First-principles data

| crystal | symmetry | case | theory | result |
|---|---|---|---|---|
| Ba2V2O5 | P4/mmm | (102) face | RPBE | ΔE_C (RPBE) 2.40 eV |
| NiPt3Si4 | Pm | (111) face | RPBE | ΔE_C (RPBE) 2.85 eV; ΔE_O (RPBE) -0.97 eV; RPBE adsorption energy of C relative to that of O 3.82 eV |
| HoCoC2 | Amm2 | (100) face | RPBE | ΔE_C (RPBE) 2.45 eV; CH3 adsorption energy (RPBE) 0.05 eV; C adsorption energy minus CH3 adsorption energy (RPBE) 2.39 eV |